Simulation summary

formula; symmetry; functional; Ead of F using HSE06 [eV]
ordered Sr0.75Ca0.25O (110) surface; Pm-3m, no. 221; the study of adsorption in HSE06 (starting from r²SCAN's structures); 0.38